According to hybrid DFT (HSE06), Cs₂YbF₅ [C2/m, monoclinic] has a calculated least direct gap of 6.63 eV.